According to Boltzmann equation in PET-OMat, on a structure that the potential relaxed and DFT didn't, Mg2Ni3O6 in C2 (temperature: 300) (remark: without scattering by spins) has a lattice thermal conductivity along the b axis at 300 K from the Boltzmann transport equation with a machine-learning potential of 5.20 W m-1 K-1.